First-principles data

Compound; Space group; Theory; Dimensionless electron–phonon coupling (EPC) strength λ; Σλ_ν/λ for the three lowest phonon branches (ν = 1–3) [%]; Superconducting critical temperature Tc [K]; Tc (anisotropic) [K]; Phonon-enhanced Sommerfeld coefficient [mJ/(K² mol of formula units)]; sum of the spin-up and spin-down DOS at the Fermi energy [per eV per atom]
PdNiSi2; P21/m; DFT (r2SCAN); 0.33; 27; 0.00; 0.15; 3.8; 0.30